Simulation summary

Compound & Space group & Case & Method & Volume [Å³ per atom] \\
\hline
chalcopyrite ZnSiP2 & I-42d & -2.4% biaxial strain in the (110) plane & HSE & 18.5 \\
MnPd₈Zn₂ & Immm, orthorhombic & - & r²SCAN & 15.0 \\